Calculated properties

Q: What does r2SCAN+rVV10 with HSE06 band edges give for selenium-site nitrogen in Ac<sub>2</sub>Cs<sub>2</sub>Se<sub>6</sub>Zr [#12] (crystallographic site 4i, (x, y, z) = (0.23, 0, 0.31))?
A: The full width at half maximum of the emission band at 300 K for electron capture at charge 0 is 0.50 eV.

Task: estimate the r2SCAN with HSE06 band edges result for P on Si's site in Ca2TiSnSi2O10 [P-1] (remark: further charges may be stable).
Answer: emission linewidth at 300 K for hole capture by the 0 charge state 0.71 eV

Q: What does r2SCAN with HSE06 band edges give for Al on Zr's site in Zr(PO4)F [C2/c] (remark: further charges may be stable)?
A: The full width at half maximum of the emission band at 300 K for electron capture at charge 0 is 0.91 eV.

Task: estimate the r2SCAN+rVV10 with HSE06 band edges result for aluminum-site silicon in Al<sub>2</sub>Se<sub>3</sub> (aluminum selenide) [#9] (at (0, 0.08, 0), Wyckoff 4a).
Answer: emission linewidth at 300 K for hole capture by the -1 charge state 0.54 eV

Q: What does r2SCAN with HSE06 band edges give for zirconium-site arsenic in monoclinic zirconia?
A: The emission linewidth at 300 K for hole capture by the 0 charge state is 0.76 eV.

Q: What does r2SCAN with HSE06 band edges give for the scandium self-interstitial in B-type scandium oxide [#12]?
A: The emission linewidth at 300 K for hole capture by the +2 charge state is 0.60 eV.

Task: estimate the r2SCAN+rVV10 with HSE06 band edges result for Bi vacancy in Ca2BiF [P21/c].
Answer: full width at half maximum of the emission band at 300 K for electron capture at charge +2 0.33 eV

Q: What does HSE06 give for a tungsten interstitial defect in hawleyite (cadmium sulfide) (remark: further charges may be stable)?
A: The full width at half maximum of the emission band at 300 K for electron capture at charge +4 is 0.35 eV.

Task: estimate the r2SCAN with HSE06 band edges result for aluminum-site magnesium in AlGaO<sub>3</sub> [#33] (at (0.19, 0.16, 0.41), Wyckoff 4a) (remark: further charges may be stable).
Answer: full width at half maximum of the emission band at 300 K for electron capture at charge 0 0.79 eV

Task: estimate the r2SCAN+rVV10 with HSE06 band edges result for germanium-site antimony in GeLaSe<sub>4</sub>Tl [#61] (remark: further charges may be stable).
Answer: emission linewidth at 300 K for hole capture by the -1 charge state 0.38 eV

Q: What does r2SCAN+rVV10 with HSE06 band edges give for indium-site tin in CuInMgTe<sub>3</sub> [#8]?
A: The emission linewidth at 300 K for hole capture by the 0 charge state is 0.24 eV.

Q: What does r2SCAN with HSE06 band edges give for titanium-site tantalum in BaTiF<sub>6</sub> (barium hexafluorotitanate) [#166] (remark: further charges may be stable; Its formation energy is below zero at every Fermi level, so either the crystal takes up this defect in bulk, or a competing phase that would limit it isn't listed)?
A: The emission linewidth at 300 K for hole capture by the 0 charge state is 0.73 eV.